trigonal Be₄Si₃BC₃N (P3m1) (start: r²SCAN) was studied in GW (G0W0@r2SCAN), where its calculated band gap equals 1.28 eV.

orthorhombic Li₂Na₂HfTe₄ (C222) was studied in HISS, where its calculated band gap equals 3.66 eV.

tetragonal In₂SeS₂ (I4₁md) was studied in G0W0 with spin-orbit coupling, where its calculated band gap equals 3.16 eV.

Within HSE06, Sn3Cd2S5 (C2/m) is found to have a calculated band gap of 0.68 eV.

orthorhombic potassium metatitanate (Cmcm) was studied in HSE06, where its calculated band gap equals 5.18 eV.

Y3AuS6 (P-1) was studied in r2SCAN, where its calculated band gap equals 0.92 eV.

rhombohedral BaCa₆O(PO₄)₄ (R3̄m) was studied in GW (G0W0@r2SCAN), where its calculated band gap equals 7.21 eV.

Within HSE06, triclinic C₁₄H₂₀ClIrN₂S (P1̄) is found to have a calculated band gap of 3.06 eV.

Within HSE06, the (110) surface of RbAuSeS2 (C2/c) (10.9 Å film) is found to have a calculated band gap of 2.72 eV.

Within HSE06, NiInO3 (Pnma) is found to have a calculated band gap of 1.95 eV.

Within HSE06, orthorhombic CuCdVO₄ (Cmcm) is found to have a calculated band gap of 2.34 eV.

orthorhombic TlGaAl₂As₄ (Pmn2₁) was studied in HSE06, where its calculated band gap equals 1.24 eV.